Computed values

Mg3B7O13F in R3c | r2SCAN | vib. entropy (50 K): 5 J/(mol K) | vib. entropy (100 K): 31 J/(mol K) | vib. entropy (200 K): 127 J/(mol K) | vib. entropy (298 K): 230 J/(mol K) | vib. entropy (600 K): 511 J/(mol K) | vib. entropy (1000 K): 778 J/(mol K)
epsilon-hafnium(II) hydride (HfH2) | r2SCAN | hull distance: 0.0 meV per atom | crystal binding energy relative to isolated atoms: 4.21 eV per atom | N(E_F): 0.16 per eV per atom | band-structure Sommerfeld coefficient γ_band: 1.11 mJ/(mol K²) | D_calc: 11.59 g/cm^3 | formation energy E_f calculated with spin–orbit coupling (SOC): -0.537 eV per atom [experiment: density 11.36 g/cm³ (fct), formation enthalpy -133 kJ/mol (298 K)]